First-principles data

Compound, Symmetry, Functional, Remark, Result, experiment
LaY2Au, Pnma, DFT-r2SCAN, -, energy above hull 56 meV/atom; cohesive energy 4.37 eV/atom; density 6.92 g/cm³; formation energy with spin-orbit coupling -0.501 eV/atom, -
Zn2NiTeO6, C2/c, r2SCAN+U, -, energy above hull 46 meV/atom; density 6.32 g/cm³; formation energy with spin-orbit coupling -1.408 eV/atom, -
CsCeCl4, Cmcm, r2SCAN+U, -, energy above hull 53 meV/atom; density 2.92 g/cm³, -
KCuUTe3, Cmcm, r2SCAN+rVV10, -, energy above hull 0.0 meV/atom; cohesive energy 4.03 eV/atom; density 6.36 g/cm³; formation energy with spin-orbit coupling -0.933 eV/atom, -
Cs2RbTlO3, C2/m, r2SCAN+rVV10, -, energy above hull 14 meV/atom; cohesive energy 3.16 eV/atom; density 5.92 g/cm³; formation energy with spin-orbit coupling -1.258 eV/atom, -
Ba3AlSb3, Cmce, r2SCAN+rVV10, -, energy above hull 0.0 meV/atom; cohesive energy 3.82 eV/atom; density 4.96 g/cm³; formation energy with spin-orbit coupling -1.137 eV/atom, "density 4.998 g/cm³ (orthorhombic, calculated from the unit cell, X-ray diffraction)"
SrErCuS3, Cmcm, DFT-r2SCAN, 4f levels left out, energy above hull 0.0 meV/atom; density 5.36 g/cm³, -
Ba2CeCrO6, I4/mmm, r2SCAN+U, -, energy above hull 43 meV/atom; density 6.48 g/cm³, -
PbVF7, P-1, r2SCAN+rVV10, -, energy above hull 0.0 meV/atom; cohesive energy 4.47 eV/atom; density 5.67 g/cm³; formation energy with spin-orbit coupling -2.847 eV/atom, -
cubic lead scandium tantalate, -, DFT-r2SCAN, -, energy above hull 37 meV/atom; cohesive energy 6.04 eV/atom; density 9.09 g/cm³; formation energy with spin-orbit coupling -2.502 eV/atom, -
SrB4S7, Pmn21, DFT-r2SCAN, -, energy above hull 15 meV/atom; cohesive energy 4.77 eV/atom; density 3.04 g/cm³, -
Cs2Rb2TeSe, P4mm, r2SCAN+rVV10, -, energy above hull 42 meV/atom; cohesive energy 2.64 eV/atom; density 3.59 g/cm³; formation energy with spin-orbit coupling -1.237 eV/atom, -
In2O(PO4), P-1, DFT-r2SCAN, -, energy above hull 0.0 meV/atom; cohesive energy 4.90 eV/atom; density 5.64 g/cm³, -
LiPuCl5, C2/c, r2SCAN+U, -, energy above hull 34 meV/atom; density 3.30 g/cm³, -
Cs2OsCl6 (caesium hexachloroosmate(IV)), I4/mmm, r2SCAN+rVV10, -, energy above hull 0.0 meV/atom; cohesive energy 3.56 eV/atom; density 4.27 g/cm³; formation energy with spin-orbit coupling -1.567 eV/atom, "Cs2OsCl6 (cubic, Fm-3m): density 4.24 g/cm³"
Pb6LaO7Cl, C2/m, r2SCAN+rVV10, -, energy above hull 3 meV/atom; cohesive energy 4.67 eV/atom; density 8.27 g/cm³; formation energy with spin-orbit coupling -1.638 eV/atom, -
Zn3MnCr8Se16, R3m, DFT-r2SCAN, -, energy above hull 0.0 meV/atom; cohesive energy 3.59 eV/atom; density 5.43 g/cm³, -
alpha-PbO, P4/nmm, r2SCAN+rVV10, -, energy above hull 0.0 meV/atom; cohesive energy 4.25 eV/atom; density 9.34 g/cm³; formation energy with spin-orbit coupling -1.156 eV/atom, "cohesive energy 3.4214 eV per atom (red, 0 K), density 9.14 g/cm³ (litharge, tetragonal, specific gravity), formation enthalpy -51.5 kcal/mol, or -1.12 eV/atom (litharge, 298 K)"
Rb3TaF7, Cm, DFT-r2SCAN, -, energy above hull 86 meV/atom; cohesive energy 4.67 eV/atom; density 4.42 g/cm³; formation energy with spin-orbit coupling -3.177 eV/atom, -
FrCeS2, P63/mmc, r2SCAN+rVV10, -, energy above hull 0.0 meV/atom; density 5.50 g/cm³; formation energy with spin-orbit coupling -2.087 eV/atom, -
Cu2GaAlS4, I-42m, DFT-r2SCAN, -, energy above hull 13 meV/atom; cohesive energy 4.08 eV/atom; density 3.96 g/cm³, -
C16H28Cu4I4N4O2S2, P-1, r2SCAN+rVV10, -, energy above hull 180 meV/atom; cohesive energy 4.23 eV/atom; density 2.64 g/cm³; formation energy with spin-orbit coupling -0.190 eV/atom, -
Cs3K3CaI8, R-3m, r2SCAN+rVV10, -, energy above hull 38 meV/atom; cohesive energy 3.00 eV/atom; density 3.41 g/cm³; formation energy with spin-orbit coupling -1.724 eV/atom, -
AcCoNbO6, C2, r2SCAN+U, -, energy above hull 99 meV/atom; density 6.47 g/cm³; formation energy with spin-orbit coupling -2.588 eV/atom, -